{"formula": "LaB12H12", "sg": "P31c", "xc": "DFT-HSE06", "sizes of the largest moments within atomic spheres (La) [μB]": 0.27}
{"formula": "Ca5MnCl12", "sg": "C2/m", "xc": "DFT-HSE06", "sizes of the largest moments within atomic spheres (Mn) [μB]": 4.54}
{"formula": "Tl2NbBr2Cl4", "sg": "C2/m", "xc": "DFT-HSE06", "sizes of the largest moments within atomic spheres (Nb) [μB]": 0.62}
{"formula": "Ca2MnRuO6", "sg": "C2/m", "xc": "DFT-HSE06", "sizes of the largest moments within atomic spheres (Mn) [μB]": 3.26, "sizes of the largest moments within atomic spheres (Ru) [μB]": 1.55, "sizes of the largest moments within atomic spheres (O) [μB]": 0.13}
{"formula": "MgCo2(PO4)2F2", "sg": "P-1", "xc": "DFT-HSE06", "sizes of the largest moments within atomic spheres (Co) [μB]": 3.12, "sizes of the largest moments within atomic spheres (O) [μB]": 0.13}
{"formula": "FrFeCr2O8", "sg": "P-3", "xc": "DFT-HSE06", "sizes of the largest moments within atomic spheres (Fe) [μB]": 4.04}
{"formula": "KNa2CrO4", "sg": "I222", "xc": "DFT-HSE06", "sizes of the largest moments within atomic spheres (Cr) [μB]": 0.79}
{"formula": "BaCr2(P2O7)2", "sg": "P-1", "xc": "DFT-HSE06", "sizes of the largest moments within atomic spheres (Cr) [μB]": 2.44}
{"formula": "BaLaCoO4", "sg": "P212121", "xc": "DFT-HSE06", "sizes of the largest moments within atomic spheres (Co) [μB]": 2.86, "sizes of the largest moments within atomic spheres (O) [μB]": 0.19}
{"formula": "LiSr2RuO6", "sg": "P21/c", "xc": "DFT-HSE06", "sizes of the largest moments within atomic spheres (Ru) [μB]": 0.53}
{"formula": "Al2CrO5", "sg": "Cmcm", "xc": "DFT-HSE06", "sizes of the largest moments within atomic spheres (Cr) [μB]": 1.62}
{"formula": "CsIrWO6", "sg": "Imma", "xc": "DFT-HSE06", "sizes of the largest moments within atomic spheres (Ir) [μB]": 0.80}